| formula | symmetry | method | remark | result |
|---|---|---|---|---|
| ferroelectric orthorhombic zirconium dioxide | - | MACE-MPA-0 (machine-learned potential) | - | volume of the conventional unit cell (12 atoms) 141.8 Å³ |
| MnIr₂ | Cmmm, #65 | DFT (LDA) | doubtful | unit-cell volume (Z = 4) 153.5 Å³; volume per atom 12.79 Å³ |
| wolframite-type ScTaO4 | P2/c | DFT-PBEsol | - | conventional cell volume (Z = 2) 139.2 Å³; volume per atom 11.60 Å³ |
| CsFeSe2 | C2 | DFT-r2SCAN | - | unit-cell volume (32 atoms) 994.2 Å³ |
| FePd | I41/amd | DFT-r2SCAN | - | conventional cell volume (8 atoms) 110.1 Å³ |
| InGaAsSb | P3m1, #156 | PET-OMAD-S (machine-learned potential) | - | unit-cell volume 227.5 Å³; number of formula units Z 2 |
| Ag4CaP2 | R-3m | DFT (LDA) | - | conventional cell volume (hexagonal axes) 370.3 Å³; number of atoms in the cell 21 |
| K₂GaBC₂ | C2/m, #12 | HSEsol | - | volume of the conventional unit cell (Z = 4) 343.4 Å³ |
| K₃Na(SeS)(CO₃) | P3m1, #156 | DFT-r2SCAN | - | cell volume (10 atoms) 221.5 Å³ |
| RhPd2CdPb2 | Cmmm | DFT-r2SCAN | - | conventional cell volume 253.9 Å³; number of atoms in the cell 12 |
| HfWO5 | Cm | DFT-PBEsol | - | cell volume V (14 atoms) 197.7 Å³; volume per atom 14.12 Å³ |
| Y₂RuZnB | P4/mmm, #123 | DFT-r2SCAN | - | unit cell volume (Z = 1) 100.6 Å³ |
| TiAl₅ | Cmmm, #65 | DFT-PBEsol | - | conventional cell volume (12 atoms) 189.5 Å³ |
| TiWO₅ | Pmc2₁, #26 | PET-OMAD-S (machine-learned potential) | - | volume of the unit cell 221.8 Å³; number of formula units Z 2 |
| CoFe2O4 | Imma | LAK | - | volume of the unit cell 299.9 Å³; number of atoms in the cell 28 |
| TiTa2Mo4 | C2/m | DFT-PBEsol | - | conventional cell volume 223.7 Å³; number of atoms in the cell 14 |
| Na₅BiO₅ | C2/m, #12 | DFT-r2SCAN | - | cell volume V (22 atoms) 302.1 Å³ |
| ZrNb2N3 | R32 | MACE-MPA-0 (machine-learned potential) | - | conventional cell volume (hexagonal axes, 36 atoms) 404.9 Å³ |
| vacancy-ordered double perovskite rubidium hexachlorotitanate | Fm-3m, #225 | PET-MAD-S 1.6 (machine-learned potential) | - | cell volume V (36 atoms) 1004 Å³ |
| In₃Se₂S₂ | Imma, #74 | rMS-RPBEl | - | unit cell volume 745.5 Å³; number of formula units Z 4 |
| TiNiPd₂ | P4/mmm, #123 | DFT-r2SCAN | - | cell volume V 54.73 Å³; number of atoms in the cell 4 |
| Cd3ZnS3Te | R3m | r²SCAN+rVV10 | - | unit cell volume (hexagonal axes) 615.3 Å³; number of formula units Z 3 |
| PbSn₂ZnTe₄ | Pmm2, #25 | PET-OMAD-S (machine-learned potential) | - | conventional cell volume 237.6 Å³; number of atoms in the cell 8 |
| PbSc₂O₂ | I4/mmm, #139 | DFT-r2SCAN | - | unit cell volume 174.6 Å³; number of formula units Z 2 |